DFT results

Crystal  Method  Result
Pm-3m HoTl(100)/Fm-3m NaCl(100) stack  r²SCAN+rVV10  minimum distance across the interface d_min 2.75 Å; interfacial dipole 1.66 eV
I41md NbAs(101)/Im-3 IrSb3(110) stack  r²SCAN+rVV10  minimum distance across the interface d_min 2.43 Å
Fm-3m Au(111)/P63/mmc InSe(0001) stack  r²SCAN+rVV10  minimum distance across the interface d_min 2.73 Å; interfacial dipole 0.69 eV
Pm-3m FeNi3(111)/R-3m SnSb2Te4(0001) stack  r²SCAN+rVV10  minimum distance across the interface d_min 2.56 Å; interfacial dipole 0.76 eV
Fm-3m ScAs(100)/F-43m BeSe(100) stack  r²SCAN+rVV10  minimum distance across the interface d_min 2.19 Å; interfacial dipole -0.99 eV
Pnma Cr3C2(001) on R-3m Sb2Te2Se(0001)  r²SCAN+rVV10  minimum distance across the interface d_min 2.57 Å; interfacial dipole 0.57 eV
P-6m2 TaN(11-20)/Aem2 Bi2TeO5(100) stack  r²SCAN+rVV10  minimum distance across the interface d_min 1.94 Å; interfacial dipole -0.0775 eV
P-4m2 Si3Ge(110) [diamond structure (100)] on P63/mmc InGaO3(0001)  r²SCAN+rVV10  minimum distance across the interface d_min 1.60 Å; interfacial dipole 0.606 eV
Pm-3m AuZn(100)/F-43m InP(110) stack  r²SCAN+rVV10  minimum distance across the interface d_min 2.27 Å; interfacial dipole -0.420 eV
Fm-3m NdSb(100)/R-3m RbLaO2(0001) stack  r²SCAN+rVV10  minimum distance across the interface d_min 3.91 Å; interfacial dipole 2.22 eV
Fm-3m Pt(111)/P42/mnm SnO2(101) stack  r²SCAN+rVV10  minimum distance across the interface d_min 2.02 Å; interfacial dipole -0.577 eV
Fd-3m C(110)/Pa-3 ZnSe2(110) stack  r²SCAN+rVV10  minimum distance across the interface d_min 2.02 Å